| crystal | space group | functional | directionally averaged long-wavelength refractive index |
|---|---|---|---|
| ordered In0.5Al0.25Ga0.25S | C2 | r2SCAN | 2.453 |